orthorhombic Ca₃Ni₂Ga₉ (Immm) by DFT (r2SCAN) -> convex hull distance ΔE_hull 60 meV/atom, E_coh 3.41 eV atom⁻¹, density of states at the Fermi energy 0.35 per eV per atom, unenhanced Sommerfeld coefficient γ 11.3 mJ/(mol K²), ρ 5.81 g cm⁻³
cubic Ba₂ZnTeO₆ (Fm3̄m) by DFT (r2SCAN) -> constant-volume heat capacity at 50 K 42 J/(mol K), constant-volume heat capacity at 100 K 102 J/(mol K), constant-volume heat capacity at 200 K 171 J/(mol K), constant-volume heat capacity at 298 K 204 J/(mol K), constant-volume heat capacity at 600 K 236 J/(mol K), constant-volume heat capacity at 1000 K 244 J/(mol K)
monoclinic CaEu₂ReO₆ (P2₁/c) by DFT (r2SCAN) -> convex hull distance ΔE_hull 0.0 meV/atom, E_coh 5.91 eV atom⁻¹, density of states at the Fermi energy 0.60 per eV per atom, unenhanced Sommerfeld coefficient γ 14.1 mJ/(mol K²), ρ 7.76 g cm⁻³, formation energy with SOC -2.809 eV atom⁻¹
trigonal Ir₅Co₇ (P3m1) by PBEsol+DMFT (remark: not the ground state) -> Sommerfeld coefficient 138.5 mJ/(mol K²)
Y3Ru (Pnma) by DFT (r2SCAN) -> convex hull distance ΔE_hull 0.0 meV/atom, E_coh 4.96 eV atom⁻¹, density of states at the Fermi energy 0.65 per eV per atom, unenhanced Sommerfeld coefficient γ 6.16 mJ/(mol K²), ρ 5.69 g cm⁻³
tetragonal Nd₇Co₆Al₇ (P4/mbm) by DFT (r2SCAN) -> convex hull distance ΔE_hull 56 meV/atom, density of states at the Fermi energy 0.43 per eV per atom, unenhanced Sommerfeld coefficient γ 20.4 mJ/(mol K²), ρ 6.44 g cm⁻³, total mag. moment w/o 4f contribution 0.00 μB per formula unit
cubic ScMgZnGa (F4̄3m) by DFT (r2SCAN) -> convex hull distance ΔE_hull 82 meV/atom, E_coh 2.89 eV atom⁻¹, density of states at the Fermi energy 0.26 per eV per atom, unenhanced Sommerfeld coefficient γ 2.48 mJ/(mol K²), ρ 4.76 g cm⁻³
tetragonal LaCoGeN (P4/nmm) by PBEsol+DMFT -> Sommerfeld coefficient 4.892 mJ/(mol K²)
orthorhombic MnB (manganese monoboride) (Cmcm) by PBEsol+DMFT -> Sommerfeld coefficient 24.30 mJ/(mol K²); vs measured: MnB (Pnma): Sommerfeld coefficient 5.48 mJ/(mol K²)
hexagonal Sc₆RuTe₂ (P6̄2m) by PBEsol+DMFT -> Sommerfeld coefficient 22.005 mJ/(mol K²)
orthorhombic Pt₃Ni (Pmmm) by PBEsol+DMFT -> Sommerfeld coefficient 22.280 mJ/(mol K²)
HfGaSb (Fdd2), element: Sb by r2SCAN+rVV10, harmonic -> ω_upper/ω_lower of the lowest phonon gap (r2SCAN, 1 if none) 1, r2SCAN-calculated energy of zero-point motion 24.4 meV/atom, lattice vibrational entropy (r2SCAN, T = 298 K) 114.3 J/(mol K), r2SCAN Sb-projected mean phonon frequency ⟨ω⟩ 135 cm-1, antimony mean force constant ⟨F⟩ calculated with r2SCAN 144 N/m, single-axis r.m.s. atomic displacement √⟨u²⟩ of Sb at T = 0 K (r2SCAN meta-GGA) 0.0341 angstrom
PtCuZnGa (F-43m) by DFT (r2SCAN) -> convex hull distance ΔE_hull 60 meV/atom, E_coh 3.85 eV atom⁻¹, density of states at the Fermi energy 0.27 per eV per atom, unenhanced Sommerfeld coefficient γ 2.52 mJ/(mol K²), ρ 11.91 g cm⁻³, formation energy with SOC -0.362 eV atom⁻¹
orthorhombic CaPd₆Bi₆ (Immm) by DFT (r2SCAN) -> convex hull distance ΔE_hull 118 meV/atom, E_coh 3.41 eV atom⁻¹, density of states at the Fermi energy 0.53 per eV per atom, unenhanced Sommerfeld coefficient γ 16.2 mJ/(mol K²), ρ 11.23 g cm⁻³, formation energy with SOC -0.253 eV atom⁻¹
rhombohedral Ca₂Rh₃Pt (R3̄m) by PBEsol+DMFT -> Sommerfeld coefficient 12.354 mJ/(mol K²)
Nb8Si (C2/m) by PET-MAD, harmonic, on a structure that the potential relaxed and DFT didn't -> ω_upper/ω_lower of the lowest phonon gap (MLIP, 1 if none) 1.39, EZP (ML potential) 31.8 meV/atom, vibrational entropy at 298 K from a machine-learning potential 295.2 J/(mol K)
tetragonal TaNb₂Mn₃ (P4/mmm) by PBEsol+DMFT -> Sommerfeld coefficient 5.190 mJ/(mol K²)
tetragonal Sr₂CaAu₄Al₃ (P4̄m2) by DFT (r2SCAN) -> convex hull distance ΔE_hull 71 meV/atom, E_coh 3.68 eV atom⁻¹, density of states at the Fermi energy 0.51 per eV per atom, unenhanced Sommerfeld coefficient γ 12.1 mJ/(mol K²), ρ 7.75 g cm⁻³, formation energy with SOC -0.691 eV atom⁻¹
tetragonal ordered Mg₀.₅Zn₀.₅Se (P4̄m2) by r2SCAN+rVV10 -> constant-volume heat capacity at 50 K 15.4 J/(mol K), constant-volume heat capacity at 100 K 30.4 J/(mol K), constant-volume heat capacity at 200 K 42.8 J/(mol K), constant-volume heat capacity at 298 K 46.4 J/(mol K), constant-volume heat capacity at 600 K 49.0 J/(mol K), constant-volume heat capacity at 1000 K 49.6 J/(mol K)
rhombohedral Ba₃LaBiS₆ (R3̄c) by r2SCAN+rVV10 -> lattice vibrational entropy at 50 K 58 J/(mol K), lattice vibrational entropy at 100 K 162 J/(mol K), lattice vibrational entropy at 200 K 317 J/(mol K), lattice vibrational entropy at 298 K 419 J/(mol K), lattice vibrational entropy at 600 K 606 J/(mol K), lattice vibrational entropy at 1000 K 745 J/(mol K)
L12 TiAl3 (Pm-3m), -0.5% uniaxial strain along [110] by PBEsol+DMFT -> Sommerfeld coefficient 5.896 mJ/(mol K²)
monoclinic Hf₂Zr₂Co₂In₅ (P2/m) by DFT (r2SCAN) -> convex hull distance ΔE_hull 1 meV/atom, E_coh 4.52 eV atom⁻¹, density of states at the Fermi energy 0.31 per eV per atom, unenhanced Sommerfeld coefficient γ 8.0 mJ/(mol K²), ρ 9.26 g cm⁻³, formation energy with SOC -0.387 eV atom⁻¹
trigonal MnS₂O₆F₂ (manganese(II) fluorosulfate) (P3̄) by r2SCAN+U+rVV10 -> constant-volume heat capacity at 50 K 50 J/(mol K), constant-volume heat capacity at 100 K 94 J/(mol K), constant-volume heat capacity at 200 K 146 J/(mol K), constant-volume heat capacity at 298 K 180 J/(mol K), constant-volume heat capacity at 600 K 234 J/(mol K), constant-volume heat capacity at 1000 K 257 J/(mol K)
CsFe2F6 (Pnma) by r2SCAN+U -> constant-volume heat capacity at 50 K 54.9 J/(mol K), constant-volume heat capacity at 100 K 108.9 J/(mol K), constant-volume heat capacity at 200 K 170.1 J/(mol K), constant-volume heat capacity at 298 K 194.4 J/(mol K), constant-volume heat capacity at 600 K 216.0 J/(mol K), constant-volume heat capacity at 1000 K 221.4 J/(mol K)
melt-quenched amorphous La₀.₆₉Zr₀.₃₁Ox by r2SCAN+rVV10 (remark: a learned potential made the glass) -> vibrational entropy at 300 K 2.93 k_B per atom, zero-point energy per atom 54.1 meV/atom
Pt8Al, (100) film, about 8 Å thick ({110} on the underlying cubic axes), with Pd for the outermost Pt by PBEsol+DMFT -> Sommerfeld coefficient 25.848 mJ/(mol K²)
BaMg10Zn2 (Fmmm) by DFT (r2SCAN) -> convex hull distance ΔE_hull 33 meV/atom, E_coh 1.77 eV atom⁻¹, density of states at the Fermi energy 0.39 per eV per atom, unenhanced Sommerfeld coefficient γ 11.8 mJ/(mol K²), ρ 2.79 g cm⁻³
rhombohedral Ca₂NpIr₃ (R3̄m) by DFT (r2SCAN) -> convex hull distance ΔE_hull 0.0 meV/atom, E_coh 5.58 eV atom⁻¹, density of states at the Fermi energy 0.73 per eV per atom, unenhanced Sommerfeld coefficient γ 10.38 mJ/(mol K²), ρ 12.52 g cm⁻³, formation energy with SOC -0.578 eV atom⁻¹
orthorhombic TiCoP (Pnma) by DFT (r2SCAN) -> lattice vibrational entropy at 50 K 1.2 J/(mol K), lattice vibrational entropy at 100 K 10.5 J/(mol K), lattice vibrational entropy at 200 K 37.8 J/(mol K), lattice vibrational entropy at 298 K 61.2 J/(mol K), lattice vibrational entropy at 600 K 108.9 J/(mol K), lattice vibrational entropy at 1000 K 146.1 J/(mol K)
tetragonal Ba₄YZn₅ (P4/mmm) by DFT (r2SCAN) -> convex hull distance ΔE_hull 84 meV/atom, E_coh 2.14 eV atom⁻¹, density of states at the Fermi energy 0.72 per eV per atom, unenhanced Sommerfeld coefficient γ 16.9 mJ/(mol K²), ρ 5.16 g cm⁻³
orthorhombic Hf₄CuN₂ (Cmcm) by DFT (r2SCAN) -> convex hull distance ΔE_hull 0.0 meV/atom, E_coh 6.79 eV atom⁻¹, density of states at the Fermi energy 0.36 per eV per atom, unenhanced Sommerfeld coefficient γ 5.88 mJ/(mol K²), ρ 13.06 g cm⁻³, formation energy with SOC -1.232 eV atom⁻¹
orthorhombic Ti₃V (Cmcm) by DFT (r2SCAN) -> convex hull distance ΔE_hull 2 meV/atom, E_coh 4.69 eV atom⁻¹, density of states at the Fermi energy 0.95 per eV per atom, unenhanced Sommerfeld coefficient γ 8.96 mJ/(mol K²), ρ 4.79 g cm⁻³